Computed values

According to r2SCAN, Li3CuMn4O12 (Imm2) has a total spin moment per formula unit of 8.0 μB. At the r2SCAN level, LuMn2Ga2C (P4/mmm) shows a magnetic moment of 0.00 μB/formula unit.